Simulation summary

half-Heusler ScNiSb [F-43m] / r2SCAN / Fröhlich coupling constant αh 0.17 / electron polaron coupling constant α 0.25
β-SrCN₂ / r2SCAN / Fröhlich coupling constant αh 3.9 / electron polaron coupling constant α 2.6
ZnIr₂S₄ [Fd3̄m] / r2SCAN / Fröhlich coupling constant αh 0.28 / electron polaron coupling constant α 0.15